Computed values

[r²SCAN] monoclinic RbNaV₂O₆ (C2/c, #15): density = 3.26 g/cm³, energy above competing phases = -5 meV/atom, cohesive energy = 5.35 eV/atom
[r²SCAN] IrSbS (P21/c): density = 9.93 g/cm³, energy above competing phases = 25 meV/atom, cohesive energy = 4.77 eV/atom [experiment: IrSbS (tolovkite, P213): density = 10.5 g/cm³ (calculated from X-ray cell)]
[r²SCAN] orthorhombic BaP₂N₄ (Ama2, #40): density = 4.62 g/cm³, cohesive energy = 4.99 eV/atom
[r²SCAN] tetragonal Zr₄CoP (P4/mcc, #124): density = 6.78 g/cm³, energy above competing phases = 117 meV/atom, cohesive energy = 5.76 eV/atom, states at Fermi level = 0.88 per eV per atom
[PBE] B-Nb2O5 (C2/c), no spin: density = 5.06 g/cm³, cohesive energy = 6.87 eV/atom [experiment: Nb2O5 (B, C2/c): density = 5.29 g/cm³ (X-ray); Nb2O5 (phase not stated): cohesive energy = 6.79 eV per atom]
[PBE] hexagonal BaAgBi (P6₃/mmc, #194): density = 7.37 g/cm³, energy above competing phases = -83 meV/atom, cohesive energy = 3.00 eV/atom, states at Fermi level = 0.02 per eV per atom
[r²SCAN] ScPtZn2 (Pmmn): density = 9.88 g/cm³, energy above competing phases = 23 meV/atom, cohesive energy = 3.92 eV/atom, states at Fermi level = 0.39 per eV per atom
[r²SCAN] orthorhombic Na₂W₂O₇ (Cmce, #64): density = 5.53 g/cm³, energy above competing phases = -3 meV/atom, cohesive energy = 5.79 eV/atom
[r²SCAN+U] triclinic V₇O₁₅ (P1, #1): density = 3.14 g/cm³, energy above competing phases = 27 meV/atom
[r²SCAN+rVV10] tetragonal ZnSb₂ (I4₁22, #98): density = 6.27 g/cm³, cohesive energy = 2.40 eV/atom, states at Fermi level = 0.02 per eV per atom
[r²SCAN+rVV10] wurtzite LiBr: density = 2.94 g/cm³, cohesive energy = 3.27 eV/atom [experiment: LiBr (Fm-3m): cohesive energy = 148.7 kcal/mol; LiBr (NaCl structure, Fm-3m): density = 3.464 g/cm³]
[r²SCAN] tetragonal Mn₂Ni₂Zn (I4mm, #107): density = 7.67 g/cm³, energy above competing phases = 23 meV/atom, cohesive energy = 3.68 eV/atom, states at Fermi level = 0.60 per eV per atom
[r²SCAN] trigonal CaAl₂Sn₂ (P3̄m1, #164): density = 4.19 g/cm³, energy above competing phases = 49 meV/atom, cohesive energy = 3.44 eV/atom, states at Fermi level = 0.14 per eV per atom
[r²SCAN] tetragonal Ti₂NbIn (P4/mmm, #123): density = 6.87 g/cm³, states at Fermi level = 0.925 per eV per atom
[r²SCAN+rVV10] LiOH·H2O (Pm): density = 1.57 g/cm³, energy above competing phases = 20 meV/atom, cohesive energy = 3.76 eV/atom [experiment: LiOH(H2O) (monoclinic, C2/m): density = 1.51 g/cm³]
[r²SCAN+U] orthorhombic Mn₂F₅ (C222₁, #20): density = 3.96 g/cm³, energy above competing phases = 6 meV/atom [experiment: Mn2F5 (phase not stated): density = 3.93 g/cm³ (powder, X-ray density from the cell, X-ray diffraction)]
[r²SCAN] trigonal Ac₂ThN₂ (P3̄m1, #164): density = 9.60 g/cm³, energy above competing phases = 90 meV/atom, cohesive energy = 5.68 eV/atom, states at Fermi level = 0.57 per eV per atom
[r²SCAN+rVV10] monoclinic Cs₂Zn₁₀P₃Br₁₃ (Cm, #8): density = 4.29 g/cm³, energy above competing phases = 4 meV/atom, cohesive energy = 2.71 eV/atom
[r²SCAN] orthorhombic Rb₃LuGe₃O₉ (Pna2₁, #33): density = 4.46 g/cm³, energy above competing phases = 14 meV/atom, cohesive energy = 4.98 eV/atom
[r²SCAN] cubic Co₂VSb (Fm3̄m, #225): density = 9.00 g/cm³, cohesive energy = 4.21 eV/atom, states at Fermi level = 0.631 per eV per atom
[r²SCAN] NdBi2O4I (P4/mmm): density = 8.11 g/cm³, energy above competing phases = -74 meV/atom
[r²SCAN] Rb2CrCl4 (I4/mmm): density = 3.01 g/cm³, energy above competing phases = 7 meV/atom, cohesive energy = 3.38 eV/atom [experiment: Rb2CrCl4 (phase not stated): density = 2.91 g/cm³]
[optB86b-vdW] orthorhombic PrTe₂Se (Cmcm, #63): density = 6.73 g/cm³, energy above competing phases = 7 meV/atom, states at Fermi level = 0.18 per eV per atom
[PBEsol] tetragonal ZrTiN (P4/nmm, #129): density = 6.248 g/cm³, mean distance to the nearest neighbour = 2.117 Å, lattice constant a = 2.989 Å, lattice constant c = 9.109 Å, mean distance from the Ti site to its 5 nearest neighbours = 2.104 Å